First-principles data

[r²SCAN+rVV10] silicon aluminum oxynitride glass (Si0.54Al0.46O0.867N0.602) (remark: a learned potential made the glass): mass density ρm = 2.918 g/cm3, Young's modulus (Y) = 170.356 GPa, average cation coordination number = 4.115, mean nearest-neighbour bond distance = 1.758 angstrom, formation energy per atom = -2.221 eV atom⁻¹
[r²SCAN with spin–orbit coupling] SrIn2P2 [P63/mmc], holes (remark: The undoped crystal's own electrons and holes change the coefficient by 10 μV/K or more up to 10¹⁸ per cm³ at 900 K, and the second set's often at heavier doping and lower temperature too. Those values hang on the gap, and on giving electrons and holes the same relaxation time. r2SCAN usually makes a gap too narrow. HSE06 gives these bands a gap of 1.03 eV): thermopower S with 1e+18 carriers/cm³ at 300 K = 331 μV/K, thermopower S with 1e+19 carriers/cm³ at 300 K = 151 μV/K, thermopower S with 1e+20 carriers/cm³ at 300 K = 43 μV/K
[r²SCAN+rVV10] Sr3AsP2 [P-62m]: net spin moment = 0.0 μB/atom
[DFT-r2SCAN] LaGaOS2 [Pca21], at 600 K: a-axis phonon thermal conductivity κph = 2.7 W/(m K), lattice contribution to the b-axis thermal conductivity = 1.5 W/(m K), lattice thermal conductivity along the c axis = 3.4 W/(m K)
[DFT-HSE06] magnesium boronitride [P63/m]: theoretical band gap Eg = 3.2 eV
[DFT-HSE06] Mg2ZnAs2 [Ibam]: theoretical minimum vertical band gap = 0.388 eV
[DFT-HSE06] Ag2Cd3P10 [R3m], S substituting for P, site 9b at 0.18 0.82 0.24 (remark: further charges may be stable): (+/-) CTL above the VBM = 1.30 eV, (+/-) CTL below the CBM = 0.22 eV
[r²SCAN+rVV10] In2HfBr5Cl [I4mm]: theoretical electronic band gap of a single layer = 3.08 eV, theoretical Eg,dir (monolayer) = 3.34 eV
[DFT-HSE06] lutetium tungstate [Pm]: theoretical Eg^dir = 5.96 eV
[r²SCAN+rVV10 shifted to the HSE06 gap] rubidium hexabromouranate(V) [R-3]: optical absorption edge at 1 μm⁻¹ (direct transitions only) = 3.33 eV, theoretical onset–gap separation (E_onset − E_gap) = 0.47 eV, optical absorption edge at 10 μm⁻¹ (direct transitions only) = 3.43 eV, direct absorption coefficient at 589 nm = 0.00 per μm, ideal solar conversion efficiency of a 0.5 micron thick PV cell without phonon-assisted absorption = 2.2 %
[DFT-r2SCAN] Na2Pd3O4 [Immm], (011) surface plane, Pd termination above O, from the bulk band edges: surface ionization energy = 4.2 eV
[r²SCAN+U] LiInMo3O8 [P3m1]: rms vibrational amplitude of lithium along a single axis at T = 298 K = 0.097 angstrom, rms vibrational amplitude of indium along a single axis at T = 298 K = 0.059 angstrom, rms vibrational amplitude of molybdenum along a single axis at T = 298 K = 0.052 angstrom, rms vibrational amplitude of oxygen along a single axis at T = 298 K = 0.069 angstrom
[DFT-r2SCAN] tricalcium tellurate [R-3]: hole effective mass mh* in the (001) plane = 2.6 m_e, effective hole mass along the crystallographic c axis = 4.0 m_e
[DFT-r2SCAN] YRhPdSi2 [I-4m2]: G = 69.4 GPa, Young's modulus (Y) = 180 GPa, Poisson's ratio = 0.30, mass per unit volume = 7.12 g/cm3, modulus of hydrostatic compression = 149 GPa, universal anisotropy index A^U = 0.25
[DFT-r2SCAN] Sr3Ag9Ga2 [Immm]: σ_abs/V for a small spherical nanoparticle in water at λ = 400–700 nm = 26 μm²/μm³, σ_abs/V for a small spherical nanoparticle in water at λ = 700–1350 nm = 4.1 μm²/μm³
[r²SCAN+U] Mg2VWO6 [P21/c]: electron effective mass along b = 2.2 m_e, electron m* at 3° relative to the a axis = 3.4 m_e, electron effective mass at 3° from the normal to the ab plane = 10 m_e